DFT results

We ran r2SCAN on ZrRb₂O₂S (space group Cmcm, #63) and found that its conventional cell volume (24 atoms) is 558.5 Å³ and its volume per atom is 23.27 Å³.
We ran HSE06 on Na₄SiO₄ (space group P1̄, #2) and found that its unit-cell volume (18 atoms) is 229.7 Å³.